Mn2Fe2BAs2 in I4/m
functional: r2SCAN
volume of the conventional unit cell: 352.8 Å³
number of formula units Z: 4

hexagonal Rb4K2BiAs in No. 187
functional: r2SCAN+rVV10
volume of the conventional unit cell: 350.2 Å³
number of formula units Z: 1
volume per atom: 43.78 Å³